Formula & Space group & Functional & Theoretical direct band gap [eV] \\
\hline
Ag$_{2}$CuPSe$_{4}$ & I-4 & HSE06 & 1.29 \\